Computed values

Bi3LaMn4O12 (No. 6)
functional: r2SCAN + spin-orbit coupling
spin magnetization: 0.76 T

VCo2Ni2 (C2/m)
functional: r2SCAN + spin-orbit coupling
spin magnetization: 0.77 T

MnNi5 (Cmmm)
functional: r2SCAN + spin-orbit coupling
spin magnetization: 1.24 T

O3-NaVS2 (R-3m)
functional: r2SCAN + spin-orbit coupling
spin magnetization: 0.32 T

Co4YZn8 (No. 139)
functional: r2SCAN + spin-orbit coupling
spin magnetization: 0.36 T

Co3InTi2 (No. 123)
functional: r2SCAN + spin-orbit coupling
spin magnetization: 0.16 T

Al2Ni9Te (No. 123)
functional: r2SCAN + spin-orbit coupling
spin magnetization: 0.16 T

Cr3IrZr2 (No. 63)
functional: r2SCAN + spin-orbit coupling
spin magnetization: 0.23 T